Al2BP3 (I-4m2, tetragonal), +4.5% shear strain between [110] and [001] by MACE-MPA-0+D3(BJ) (machine-learned potential) → strain-induced change in total energy 6.295 meV per atom, τ_shear 2.647 GPa
Nb2MoZn (P4/mmm, tetragonal), -2.25% uniaxial strain along [110] by PET-OMat-S (machine-learned potential) → strain-induced change in total energy 5.020 meV per atom, applied uniaxial stress (σ > 0 for tension) -4.155 GPa
ZnTe (P6422, hexagonal), +2.25% uniaxial strain along [0001], other dimensions held by WC → strain-induced change in total energy 3.647 meV per atom, applied uniaxial stress (σ > 0 for tension) 2.079 GPa
Ti6Al3C2N (Cm, monoclinic), +2.4% biaxial strain in the (010) plane by MACE-MPA-0 (machine-learned potential) → strain-induced change in total energy 13.84 meV per atom, average in-plane stress (tensile positive) 6.530 GPa
ZnSiN2 (R3m, rhombohedral), +6.75% shear strain between [1-100] and [0001] by optB88-vdW → strain-induced change in total energy 10.78 meV per atom, τ_shear 4.662 GPa
C12H8O4S4 (C2221, orthorhombic), -1.2% biaxial strain in the (001) plane by SevenNet-l3i5+D3(BJ) (machine-learned potential) → strain-induced change in total energy 0.624 meV per atom, average in-plane stress (tensile positive) -0.837 GPa
GaAlAsSb (R3m), +1.5% shear strain between [11-20] and [0001] by DFT (PBEsol) → strain-induced change in total energy 0.530 meV per atom, τ_shear 0.441 GPa
ZrPdSi (Pnma, orthorhombic), +4.5% biaxial strain in the (001) plane, other dimensions held by HISS → strain-induced change in total energy 74.82 meV per atom, average in-plane stress (tensile positive) 14.59 GPa
AgBC4N4 (P-43m), -1% uniaxial strain along [001] by DFT (PBEsol) → strain-induced change in total energy 0.043 meV per atom, applied uniaxial stress (σ > 0 for tension) -0.077 GPa
SnTiO3 (P21/m, monoclinic), +2.4% biaxial strain in the (010) plane by rVV10 → strain-induced change in total energy 3.853 meV per atom, average in-plane stress (tensile positive) 1.610 GPa
Sr2SnO4 (Cmce, orthorhombic), -2% biaxial strain in the (100) plane by r2SCAN meta-GGA → strain-induced change in total energy 9.627 meV per atom, average in-plane stress (tensile positive) -5.357 GPa
Y2CN2O2 (P-3m1, trigonal), +3% biaxial strain in the (0001) plane by DFT (PBEsol) → strain-induced change in total energy 15.19 meV per atom, average in-plane stress (tensile positive) 5.813 GPa
InGa6Sb5As2 (R3m, rhombohedral), -3% biaxial strain in the (0001) plane by SevenNet-0 (machine-learned potential) → strain-induced change in total energy 12.95 meV per atom, average in-plane stress (tensile positive) -2.479 GPa
In2Ga3P4Sb (R3m, rhombohedral), +0.8% biaxial strain in the (0001) plane by DFT (PBEsol) → strain-induced change in total energy 1.358 meV per atom, average in-plane stress (tensile positive) 1.127 GPa
Zn7CuO8 (P4/mmm, tetragonal), +2% biaxial strain in the (110) plane, other dimensions held by r2SCAN meta-GGA (remark: doubtful) → strain-induced change in total energy 10.21 meV per atom
ZrS2 (R-3m, rhombohedral), +1.5% biaxial strain in the (0001) plane by MACE-MPA-0+D3(BJ) (machine-learned potential) → strain-induced change in total energy 5.033 meV per atom, average in-plane stress (tensile positive) 2.269 GPa